DFT results

Ag2ZnSiS4 (I-4) by r2SCAN+rVV10 -> lowest optical vibration at Γ 27 cm⁻¹, highest vibration at Γ, with the longitudinal shift 535 cm⁻¹, largest principal static permittivity 8.53
RuNaO$_3$ (Pnma) by r2SCAN -> lowest optical vibration at Γ 94 cm⁻¹